DFT results

| Formula | Space group | Functional | Result |
|---|---|---|---|
| Cd$_{2}$SeTe | P$\bar{4}$m2 | Stillinger-Weber (force field) | conventional cell volume 122.9 Å³; number of atoms in the cell 4; volume per atom 30.73 Å³ |
| CdBrCl | Pmm2 | SevenNet-l3i5+D3(BJ) (machine-learned potential) | conventional cell volume (Z = 1) 92.78 Å³ |
| LiSnP | R$\bar{3}$m | r2SCAN | conventional cell volume (hexagonal axes, Z = 6) 403.9 Å³ |
| spinel zirconium(IV) nitride | - | LDA | conventional cell volume (56 atoms) 727.3 Å³ |
| Nb2Co3Ge | P63/mmc | PBEsol | conventional cell volume 153.5 Å³; number of formula units Z 2 |
| Al$_{2}$B$_{3}$As$_{5}$ | Cm | PET-MAD-S 1.6+D3(BJ) (machine-learned potential) | conventional cell volume 336.8 Å³; number of atoms in the cell 20; volume per atom 16.84 Å³ |
| LiAuTe$_{2}$ | P3m1 | PBEsol | conventional cell volume (4 atoms) 109.7 Å³ |
| CrSbO4 | I41md | r²SCAN+U | conventional cell volume 259.9 Å³; number of atoms in the cell 24 |
| GeWO$_{5}$ | I4mm | PET-MAD-S 1.6 (machine-learned potential) | conventional cell volume (14 atoms) 223.6 Å³ |
| CsAuAgCl$_{3}$ | Ama2 | MACE-MPA-0 (machine-learned potential) | conventional cell volume 860.5 Å³; number of atoms in the cell 24; volume per atom 35.85 Å³ |
| SrCaF$_{4}$ | Imma | PBEsol | conventional cell volume 703.0 Å³; number of atoms in the cell 48 |
| La$_{2}$SnTe | R$\bar{3}$m | PBEsol | conventional cell volume (hexagonal axes) 403.4 Å³; number of formula units Z 3 |
| EuNpN$_{3}$ | Imma | r2SCAN | conventional cell volume (20 atoms) 285.6 Å³ |
| YCoAlGa | Cmc2$_{1}$ | PET-OMat-S (machine-learned potential) | conventional cell volume 280.8 Å³; number of atoms in the cell 16; volume per atom 17.55 Å³ |
| AgInS2 | Pmn21 | r²SCAN+D4 | conventional cell volume 196.8 Å³; number of formula units Z 2 |
| BaCuGa$_{2}$ | Cmcm | SOGGA | conventional cell volume (Z = 4) 348.7 Å³ |